Calculated properties

Q: What does HSE06 hybrid DFT give for NiPtBi3 (space group No. 11)?
A: The unit-cell volume is 231.5 Å³ and the number of formula units Z is 2.

Q: What does vdW-DF-cx give for ScOI (space group No. 59)?
A: The unit-cell volume is 136.2 Å³, the number of atoms in the cell is 6 and the volume per atom is 22.70 Å³.

Task: estimate the r2SCAN meta-GGA result for Sc2AlN3 (space group No. 123).
Answer: unit-cell volume (12 atoms) 125.9 Å³ and volume per atom 10.49 Å³

Q: What does TM give for TiRhZn (space group No. 164)?
A: The unit-cell volume is 85.83 Å³, the number of atoms in the cell is 6 and the volume per atom is 14.31 Å³.

Task: estimate the MACE-MPA-0 (machine-learned potential) result for Sr4SbBiO (space group I4mm).
Answer: unit-cell volume (14 atoms) 441.7 Å³ and volume per atom 31.55 Å³

Q: What does PET-OMat-S (machine-learned potential) give for Ru9Rh (space group No. 187)?
A: The unit-cell volume is 138.0 Å³, the number of atoms in the cell is 10 and the volume per atom is 13.80 Å³.

Task: estimate the GGA-PBEsol result for Na5CuAs2 (space group No. 12).
Answer: unit-cell volume (Z = 2) 357.2 Å³ and volume per atom 22.33 Å³

Task: estimate the GGA-PBE result for cuprite-type Ag2O (space group Pn-3m).
Answer: unit-cell volume (Z = 2) 112.6 Å³

Q: What does GGA-PBEsol give for Sc3TiAl2O9 (space group P-3m1)?
A: The unit-cell volume (Z = 1) is 152.6 Å³.

Q: What does r2SCAN+rVV10 give for Ra2GaGeN (space group P21/m)?
A: The unit-cell volume (Z = 2) is 285.5 Å³ and the volume per atom is 28.55 Å³.

Q: What does r2SCAN meta-GGA give for In3AlN2As2 (space group No. 6)?
A: The unit-cell volume is 177.5 Å³ and the number of atoms in the cell is 8.

Q: What does GGA-PBEsol give for YO2 (space group No. 225)?
A: The unit-cell volume is 153.6 Å³ and the number of formula units Z is 4.

Q: What does optB88-vdW give for Ag3Cu2NiSn2 (space group No. 38)?
A: The unit-cell volume (16 atoms) is 274.4 Å³.

Q: What does r2SCAN meta-GGA give for Fe4Co2NiIr (space group No. 123)?
A: The unit-cell volume (Z = 1) is 95.68 Å³.

Q: What does r2SCAN+rVV10 give for RbNb2W13Bi2 (space group P4/nmm)?
A: The unit-cell volume (Z = 2) is 743.8 Å³.

Q: What does r2SCAN+D3(BJ) give for C10H8N6 (space group No. 14)?
A: The unit-cell volume is 463.3 Å³, the number of atoms in the cell is 48 and the volume per atom is 9.652 Å³.